First-principles data

r2SCAN gives Zr2RhGe2 [P4/mbm] a Drude plasma frequency of 1.99 eV, an rms electron group velocity at EF of 2.32 ×10⁵ m/s, a ρ·λ of 33.2 ×10⁻¹⁶ Ω m², a smallest intraband plasma frequency of 1.26 eV, a Drude plasma energy (maximum over directions) of 2.95 eV and a product of resistivity and electron mean free path along the most favourable axis of 15.4 ×10⁻¹⁶ Ω m².

Experimentally, Au (Fm-3m) has a plasma energy of 9.01 eV (unscreened Drude value). r2SCAN predicts that hcp Au [P63/mmc] has a Drude plasma frequency of 9.16 eV, an rms electron group velocity at EF of 14.3 ×10⁵ m/s, a ρ·λ of 8.42 ×10⁻¹⁶ Ω m², a smallest intraband plasma frequency of 9.13 eV, a Drude plasma energy (maximum over directions) of 9.17 eV and a product of resistivity and electron mean free path along the most favourable axis of 8.23 ×10⁻¹⁶ Ω m².

r2SCAN predicts that Sr3Ni2Ge3 [Cmcm, No. 63] has a Drude plasma frequency of 3.18 eV, an rms electron group velocity at EF of 3.54 ×10⁵ m/s, a ρ·λ of 19.4 ×10⁻¹⁶ Ω m², a smallest intraband plasma frequency of 1.75 eV, a Drude plasma energy (maximum over directions) of 4.27 eV and a product of resistivity and electron mean free path along the most favourable axis of 10.9 ×10⁻¹⁶ Ω m².

r2SCAN gives Sr2PtSn6 [Amm2, No. 38] a Drude plasma frequency of 4.44 eV, an rms electron group velocity at EF of 7.56 ×10⁵ m/s, a ρ·λ of 20.2 ×10⁻¹⁶ Ω m², a smallest intraband plasma frequency of 1.63 eV, a Drude plasma energy (maximum over directions) of 5.48 eV and a product of resistivity and electron mean free path along the most favourable axis of 13.7 ×10⁻¹⁶ Ω m².